According to HSE06, monoclinic KBaB$_5$O$_9$ (P2$_1$/c, No. 14) has a lattice parameter a of 6.691 Å, a length of lattice vector b of 14.591 Å, a lattice constant c of 8.587 Å and a lattice angle β of 104.53 degrees.
At the r2SCAN level, Fe2AlGe (Fm-3m) shows a Fe 3d partial density of states at the Fermi level per eV per Fe atom of 0.92, an Al 3p partial density of states at the Fermi level per eV per Al atom of 0.12, a Ge 4s partial density of states at the Fermi level per eV per Ge atom of 0.004 and a Ge 4p partial density of states at the Fermi level per eV per Ge atom of 0.11.
At the r2SCAN level, monoclinic Zr$_2$ON$_2$ (C2/m, No. 12) shows a ρ of 6.18 g/cm3, an energy above the convex hull of competing phases of 58 meV atom⁻¹ and an energy of cohesion of 7.11 eV/atom.
At the r2SCAN+U level, monoclinic Li$_2$PbW$_2$TeO$_{12}$ (P2/c, No. 13) shows a cell volume per atom of 11.6 A^3/atom.
According to r2SCAN, monoclinic SrSnSiO$_5$ (C2/c, No. 15) has a mean force-constant self-term for Sr of 137 N/m, a mean force-constant self-term for Sn of 454 N/m, a mean force-constant self-term for Si of 680 N/m and a mean force-constant self-term for O of 272 N/m.
According to PET-OMAD-S (machine-learned potential), monoclinic In$_3$GaTe$_3$Se (Cm, No. 8) (+1.5% uniaxial deformation along [010]) has a strain energy per atom of 0.825 meV atom⁻¹ and a uniaxial normal stress (compression negative) of 0.664 GPa.
According to PET-OMat-S (machine-learned potential), B2 RhIn ((110) in-plane biaxial strain of +1.6%) (remark: without LO-TO splitting) has a top zone-centre optical mode of 170 cm-1.
According to r2SCAN+U, monoclinic LiUGeO$_5$ (C2/c, No. 15) has a magnitude of e²qQ/h at the Ge site of 9.23 MHz and a highest Ge NQR frequency of 1.50 MHz.
According to r2SCAN, cubic Mo$_{12}$Co$_3$Ir (Fm$\bar{3}$, No. 202) has a ΔE$_f$ of 0.05 eV/atom.
At the DD-RSH-CAM level, Li$_\text{Sr}$ in rhombohedral Sr$_6$YAl(BO$_3$)$_6$ (R$\bar{3}$, No. 148) (remark: further charges may be stable) shows a charge-state transition level (0/−) referenced to the VBM of 2.50 eV and a charge-state transition level (0/−) under the CBM of 6.39 eV.
According to r2SCAN+rVV10, the Ag(111)–Li$_2$CO$_3$(001) (zabuyelite structure) interface (remark: this method failed a lab check: a work of adhesion's change between two substrates) has a W$_{sep}$ of 0.410 J m-2, an adhesion energy W$_{ad}$ (capped at twice the metal's surface energy) of 0.410 J m-2 and a Young–Dupré contact angle of 132 degrees.
According to HSE06, tetragonal HfZrZn$_{12}$In$_2$ (I4/mmm, No. 139) has an average DOS within approximately ±0.4 eV of the Fermi level of 0.366 states/eV per atom.